DFT results

| formula | space group | functional | result |
|---|---|---|---|
| As2TeSeBr2 | Pm, #6 | rVV10 | volume of the unit cell 172.5 Å³; number of atoms in the cell 6; volume per atom 28.74 Å³ |
| Ta2W2Cu | I4/mmm, #139 | MACE-MPA-0 (machine-learned potential) | unit cell volume 162.8 Å³; number of formula units Z 2 |
| CaAl2Bi2 | P63/mmc, #194 | MACE-MPA-0 (machine-learned potential) | unit cell volume (10 atoms) 308.2 Å³; volume per atom 30.82 Å³ |
| ε-Hf3N2 | - | r2SCAN | volume of the unit cell (hexagonal axes) 207.9 Å³; number of atoms in the cell 15 |
| MgZn3O4 | Pm-3m, #221 | r2SCAN | unit cell volume 76.96 Å³; number of atoms in the cell 8 |
| Ti2VPd | P42/mmc, #131 | OFR2 | unit cell volume 119.3 Å³; number of formula units Z 2 |
| SrNiS3 | P63/mmc | PBEsol | volume of the unit cell (10 atoms) 192.2 Å³ |
| Au7Zn2 | P-31m, #162 | SevenNet-l3i5 (machine-learned potential) | volume of the unit cell 156.9 Å³; number of formula units Z 1 |
| Ni2PdIn | P4/mmm, #123 | SCAN | unit cell volume 54.83 Å³; number of atoms in the cell 4 |
| Ba2NbSnO6 | P4/mmm, #123 | MACE-MPA-0 (machine-learned potential) | conventional cell volume (10 atoms) 147.7 Å³; volume per atom 14.77 Å³ |
| Ba2Cu2VF12 | P-1, #2 | r2SCAN+U | volume of the conventional unit cell 229.0 Å³; number of atoms in the cell 17; volume per atom 13.47 Å³ |
| MnFe2 | P-3m1, #164 | r2SCAN | volume of the unit cell 30.31 Å³; number of atoms in the cell 3 |